Si6GeC5 (space group P31m) | PET-MAD-S 1.6+D3(BJ) (machine-learned potential) | volume of the unit cell (12 atoms): 139.4 Å³ | volume per atom: 11.61 Å³
Al4As3Sb (space group P-43m, cubic) | GFN1-xTB (tight binding) | volume of the unit cell: 180.7 Å³ | number of formula units Z: 1 | volume per atom: 22.59 Å³
Ba3FeS5 (space group P-6) | r²SCAN+rVV10 | volume of the unit cell: 443.5 Å³ | number of atoms in the cell: 18 | volume per atom: 24.64 Å³
LaInO3 (space group P21/m) | r²SCAN | volume of the unit cell: 162.8 Å³ | number of formula units Z: 2
O8Pb2Ti3 (space group C2/m, monoclinic) | r²SCANh | volume of the unit cell: 361.7 Å³ | number of atoms in the cell: 26
Ni5Pb (space group R32) | SevenNet-0 (machine-learned potential) | volume of the unit cell (hexagonal axes, 18 atoms): 230.1 Å³
SrPbZr2O6 (space group P4/mmm) | GGA-PBEsol | volume of the unit cell (10 atoms): 141.7 Å³
CHoN2O2Tm (space group P3m1, trigonal) | r²SCAN | volume of the unit cell (7 atoms): 93.73 Å³
AgAl4IrNiPt (space group Amm2, orthorhombic) | r²SCAN | volume of the unit cell (32 atoms): 444.3 Å³
Hf4S5Se5Zr (space group P3m1, trigonal) | rVV10 | volume of the unit cell (15 atoms): 364.5 Å³
Bi2Er5 (space group Cmcm, orthorhombic) | r²SCAN+rVV10 | volume of the unit cell: 795.2 Å³ | number of atoms in the cell: 28 | volume per atom: 28.40 Å³
N5Sc4Y (space group I4/mmm, tetragonal) | BLYP | volume of the unit cell: 251.9 Å³ | number of formula units Z: 2 | volume per atom: 12.60 Å³
F3H2NZn2 (space group P2_1/m, monoclinic) | r²SCAN+rVV10 | volume of the unit cell (16 atoms): 173.4 Å³ | volume per atom: 10.84 Å³
MgMo5S8 (space group F-43m) | HSE | volume of the unit cell (56 atoms): 1020 Å³
IrPTe (space group P2_13, cubic) | HSE | volume of the unit cell: 218.9 Å³ | number of atoms in the cell: 12 | volume per atom: 18.24 Å³
AuNi (space group R-3m, rhombohedral) | TPSS | volume of the unit cell (hexagonal axes): 85.59 Å³ | number of atoms in the cell: 6
NiSiTa (space group C2/m, monoclinic) | GGA-PBEsol | volume of the unit cell (12 atoms): 158.4 Å³
C3HfNbTa (space group Imm2, orthorhombic) | PET-MAD-S 1.6 (machine-learned potential) | volume of the unit cell (12 atoms): 138.0 Å³
penroseite (nickel diselenide) | r²SCAN+rVV10 | volume of the unit cell (Z = 4): 215.2 Å³
NbSi3C4 (space group P3m1) | PET-MAD-S 1.6 (machine-learned potential) | volume of the unit cell: 90.31 Å³ | number of formula units Z: 1
manganese bismuth (MnBi) (space group P6_3/mmc, hexagonal) | GGA-PBE | volume of the unit cell (4 atoms): 92.69 Å³ | volume per atom: 23.17 Å³
vanadium monosulfide (VS) (space group P-6m2, hexagonal) | LDA | volume of the unit cell (Z = 1): 24.90 Å³
ClFH8N2 (space group F-43m, cubic) | HSE | volume of the unit cell (Z = 4): 383.9 Å³ | volume per atom: 7.997 Å³
beta-LiPb (space group Pm-3m, cubic) | PET-MAD-S 1.6 (machine-learned potential) | volume of the unit cell: 44.55 Å³ | number of formula units Z: 1 | volume per atom: 22.28 Å³